r2SCAN predicts that LiB (space group P6$_3$/mmc) (remark: metallic, and in good metals electrons carry most of the heat) has a bulk/shear modulus ratio of 2.05, a speed of longitudinal sound waves of 9.33 km/s, a speed of sound (transverse waves) of 5.07 km/s, a v$_m$ of 5.66 km/s, a Debye temperature of 761 K and an amorphous limit of the lattice thermal conductivity of 2.2 W/(m K). r2SCAN+rVV10 predicts that Zn (0001) on top of B-terminated TiB$_2$ (0001) (aluminium diboride type) has a work of separation of 2.59 J/m2, an adhesion energy W$_{ad}$ (capped at twice the metal's surface energy) of 1.15 J/m2, a contact angle (CA) of 0 deg and a vertical distance across the interface of 2.04 Å. r2SCAN gives YMgAgZn (space group F$\bar{4}$3m) a wavelength of the dip in R(λ) of 530 nm and a dip reflectivity R$_{dip}$ of 30 %. r2SCAN predicts that LaNiAuAl2 (space group P4/nmm) has a mean Bader basin volume V$_{Bader}$ of La of 21.7 Å3, a mean Bader basin volume V$_{Bader}$ of Ni of 21.5 Å3, a mean Bader basin volume V$_{Bader}$ of Au of 34.2 Å3 and a mean Bader basin volume V$_{Bader}$ of Al of 9.5 Å3.